Calculated properties

When Pd7In5 (P2/m) is calculated with DFT-r2SCAN, the unit cell volume (Z = 1) is 204.2 Å³.
We ran SevenNet-0 (machine-learned potential) on VIr (C2/m) and found that its unit cell volume (Z = 2) is 55.81 Å³.
When beta-MoSi2 is calculated with revPBE, the unit cell volume (9 atoms) is 122.5 Å³.
We ran GFN1-xTB (tight binding) on monoclinic GeSi2 (C2/m) and found that its unit cell volume is 543.9 Å³, its number of atoms in the cell is 24 and its volume per atom is 22.66 Å³.
When trigonal Al2PbS3 (P-3m1) is calculated with DFT-r2SCAN, the unit cell volume (Z = 2) is 279.4 Å³.
When MgBe2P2 (P-3m1) is calculated with r2SCAN+rVV10, the unit cell volume is 71.00 Å³ and the number of atoms in the cell is 5.
When monoclinic Li2VO4H (P2_1) is calculated with r2SCAN+rVV10, the unit cell volume (16 atoms) is 167.4 Å³ and the volume per atom is 10.46 Å³.
We ran DFT-r2SCAN on Li3In2Sn (P-3m1) and found that its unit cell volume (6 atoms) is 117.1 Å³.
We ran DFT-r2SCAN on tetragonal Pt5Co3 (P4/mmm) and found that its unit cell volume is 111.0 Å³ and its number of formula units Z is 1.
When tetragonal GaRh2CaSi (I4mm) is calculated with PET-OMat-S (machine-learned potential), the unit cell volume (Z = 2) is 178.0 Å³.
We ran DFT-PBE on cubic In2O (Pn-3m) and found that its unit cell volume (Z = 2) is 134.2 Å³.
We ran r2SCAN+D3(BJ)-ATM on trigonal LuLiTe2 (P-3m1) and found that its unit cell volume is 108.5 Å³ and its number of atoms in the cell is 4.
When monoclinic SnLi2Na2O4 (C2/m) is calculated with PBEsol+D3(BJ), the unit cell volume (Z = 2) is 209.6 Å³ and the volume per atom is 11.65 Å³.
We ran PET-OMAD-S (machine-learned potential) on Pb3P2Se6 (P-3) and found that its unit cell volume (11 atoms) is 304.7 Å³ and its volume per atom is 27.70 Å³.
When monoclinic ZnCd3Se4 (P2_1) is calculated with PET-OMAD-S+D3(BJ) (machine-learned potential), the unit cell volume is 411.5 Å³ and the number of formula units Z is 2.
We ran MACE-MPA-0 (machine-learned potential) on orthorhombic Bi4Y3La2Sb (Imm2) and found that its unit cell volume is 671.7 Å³, its number of atoms in the cell is 20 and its volume per atom is 33.58 Å³.
When K5LiSbAs (R3m) is calculated with BEEF-vdW, the unit cell volume (hexagonal axes) is 889.9 Å³ and the number of formula units Z is 3.
When U3B2N3 (Cmmm) is calculated with DFT-r2SCAN, the unit cell volume (Z = 2) is 204.5 Å³ and the volume per atom is 12.78 Å³.
We ran rigid-ion Morse (force field) on lime (CaO) and found that its unit cell volume (8 atoms) is 108.9 Å³.
We ran DFT-r2SCAN on monoclinic Ga2In4SbP5 (C2/m) and found that its unit cell volume (24 atoms) is 494.8 Å³ and its volume per atom is 20.61 Å³.
When PbSnMgSe3 (C2) is calculated with DFT-PBEsol, the unit cell volume is 302.6 Å³, the number of atoms in the cell is 12 and the volume per atom is 25.22 Å³.
When cubic Au2Sr (Fd-3m) is calculated with optPBE-vdW, the unit cell volume is 574.2 Å³ and the number of atoms in the cell is 24.
We ran DFT-r2SCAN on orthorhombic MgB2C2 (Pnnm) and found that its unit cell volume is 92.00 Å³ and its number of formula units Z is 2.
We ran DFT-r2SCAN on Zr2CuN (P63/mmc) and found that its unit cell volume (8 atoms) is 124.1 Å³.
We ran r2SCAN+rVV10 on Zr3TaS8 (R-3m) and found that its unit cell volume (hexagonal axes) is 800.6 Å³ and its number of atoms in the cell is 36.
We ran DFT-r2SCAN on cubic Ga4Ni24FeSi3 (Pm-3m) and found that its unit cell volume (32 atoms) is 345.3 Å³.
We ran DFT-r2SCAN on rhombohedral Rh3Ca2Sb (R-3m) and found that its unit cell volume (hexagonal axes, Z = 3) is 342.5 Å³.
We ran r2SCAN+SOC on tetragonal AlIn2Hf3 (P4/mmm) and found that its unit cell volume (Z = 1) is 122.2 Å³.
We ran DFT-HSE06 on rhombohedral BeMg3STe3 (R3m) and found that its unit cell volume (hexagonal axes, Z = 3) is 664.9 Å³.
We ran DFT (LDA) on tetragonal Ti2Ge (I4/mcm) and found that its unit cell volume is 184.0 Å³ and its number of formula units Z is 4.
We ran SCAN on cubic RbCs3I4 (Im-3m) and found that its unit cell volume (16 atoms) is 757.0 Å³ and its volume per atom is 47.31 Å³.
When monoclinic Sn2Cu2Ca (C2/m) is calculated with DFT-HSE06, the unit cell volume (10 atoms) is 214.5 Å³.